DFT results

We ran DFT (r2SCAN) on rock-salt titanium carbide [Fm-3m, cubic] (biaxially strained by +2.4% in the (001) plane) and found that its electrical resistivity at 300 K is 14.6 uOhm cm. When unstrained TiC (cubic, Fm-3m) is measured, the resistivity is 52.5 μΩ cm.

When Cu3Mg5O8 [Pccm, orthorhombic] is calculated with DFT (r2SCAN), the ρ is 4.87 g cm⁻³, the formation energy with respect to competing phases is 51 meV atom⁻¹ and the cohesive energy is 4.78 eV atom⁻¹.

When K2TeS2 [Imm2] is calculated with DFT (r2SCAN), the electronic dielectric permittivity εel (r2SCAN meta-GGA) is 5.06.

When NaLa3SnSe3 [Pm-3m, cubic] is calculated with r²SCAN+rVV10, the ΔHf is -1.80 eV atom⁻¹.

We ran HSE (33% exact exchange) defect energies in mass action on MgTe with a ZnTe content of 45% and lithium doping of 10^15.4 cm⁻³, for a growth temperature of 600 °C and an anion share of 1 and found that its log₁₀ of the valence-band hole concentration in cm⁻³ is 15.38 and its log10 of the number of compensating elementary charges per cm³ is 12.26.

When NbRuNiAl [P4mm, tetragonal] is calculated with AM05, the electronic density of states near the Fermi level (within about 0.2 eV) is 0.860 states/eV per atom and the mean carrier speed at the Fermi energy is 3.450 10⁵ m/s.

When hexagonal lanthanum oxide is calculated with DFT (r2SCAN), the ΔHf is -3.68 eV atom⁻¹. Experiment gives it a formation enthalpy of -1793.7 kJ/mol, or -3.7181 eV/atom (A-type, 298 K).

We ran DFT-PBE on a C_{N} center (site 4 of 6) in ordered Ga0.5Al0.5N [Cm, monoclinic] (substituted fraction x = 1/18) and found that its a is 11.71 Å, its unit-cell edge length b is 3.178 Å, its c is 7.545 Å, its average bond length at the dopant site (4 nearest neighbors) is 1.970 Å and its relative variation of the volume per atom is 0.862 %.

When In2GaN3 [P-3m1] is calculated with DFT-PBEsol, the V/N is 11.5 Å³ per atom.

We ran r²SCAN+rVV10 on Na6MgSe3S [P6_3mc, hexagonal] and found that its ρ is 2.71 g cm⁻³, its formation energy with respect to competing phases is 19 meV atom⁻¹ and its cohesive energy is 3.11 eV atom⁻¹.

When NbI2Br2 [C2/m, monoclinic] is calculated with r²SCAN+rVV10, the ρ is 5.17 g cm⁻³, the formation energy with respect to competing phases is 37 meV atom⁻¹ and the cohesive energy is 3.31 eV atom⁻¹.

We ran DFT-PBE on HfIrB [P2_13, cubic] (without spin polarization) and found that its ρ is 14.46 g cm⁻³, its cohesive energy is 7.41 eV atom⁻¹ and its density of states at the Fermi energy is 0.44 per eV per atom.

When Tl2AcAgTe3 [R3m] is calculated with r²SCAN, of the electrons alone, at long wavelengths, the birefringence magnitude is 0.164 and the optical refractive index is 3.026.

We ran rSCAN on Co2Ag2AlAs [P3m1, trigonal] (remark: doubtful) and found that its largest on-site spin moment is 1.412 μ_B.

We ran DFT-PBE on T2-MgAl2C2 [P-3m1, trigonal] (external pressure of 8 GPa) and found that its hole effective mass mh* harmonically averaged over directions is 0.613 m0.

When TaW2Nb [F-43m] (on the lattice of TaW2Mo) is calculated with DFT-PBEsol (remark: doubtful), the mean free path of electrons at 300 K is 13.98 nm.